First-principles data

Q: What does r2SCAN meta-GGA give for strontium lanthanum zinc oxide (SrLa2ZnO5) [Pna21, No. 33]?
A: The magnetic moment is 0.00 μB/formula unit.

Q: What does r2SCAN+rVV10 give for niobium molybdenum oxide (Nb2Mo3O14) [Cm, No. 8]?
A: The magnetic moment is 0.00 μB/formula unit.

Task: estimate the r2SCAN meta-GGA result for Hf2TiIn3 intermetallic [Cmmm, No. 65].
Answer: magnetic moment 0.00 μB/formula unit

Task: estimate the r2SCAN meta-GGA result for Sr7Sn2Bi2 intermetallic [R-3m, No. 166].
Answer: magnetic moment 0.00 μB/formula unit

Q: What does GGA-PBEsol give for PdNi2Zn intermetallic [P4/mmm, No. 123] (remark: another spin order may be lower)?
A: The magnetic moment is 1.10 μB/formula unit.

Q: What does r2SCAN meta-GGA give for MgScTi6N8 [Fm-3m]?
A: The magnetic moment is 0.00 μB/formula unit.

Q: What does r2SCAN meta-GGA give for barium calcium hydride (BaCaH3) [Pm-3m, No. 221]?
A: The magnetic moment is 0.00 μB/formula unit.

Q: What does r2SCAN+U give for rubidium iron fluoride (RbFe2F6) [Fmmm, No. 69]?
A: The magnetic moment is 0.00 μB/formula unit.

Task: estimate the r2SCAN meta-GGA result for Y2PtCu intermetallic [Fm-3m, No. 225].
Answer: magnetic moment 0.00 μB/formula unit

Task: estimate the r2SCAN meta-GGA result for sodium lithium chromium oxide (Na6Li2CrO6) [R-3, No. 148] (remark: another spin order may be lower).
Answer: magnetic moment 2.00 μB/formula unit

Q: What does r2SCAN+rVV10 give for Rb2Tl8S5 [C2/m]?
A: The magnetic moment is 0.00 μB/formula unit.

Q: What does r2SCAN meta-GGA give for HfCo2P2 [Pnma]?
A: The magnetic moment is 1.57 μB/formula unit.